First-principles data

Within HSE06 hybrid DFT, Y$_{2}$Pt$_{2}$Te (P-6m2, hexagonal) is found to have a unit cell volume of 129.0 Å³, a number of atoms in the cell of 5 and a volume per atom of 25.80 Å³.

Ca$_{2}$Mn$_{3}$O$_{8}$ (R-3m, rhombohedral) was studied in r2SCAN meta-GGA, where its unit cell volume (hexagonal axes, Z = 3) equals 450.8 Å³.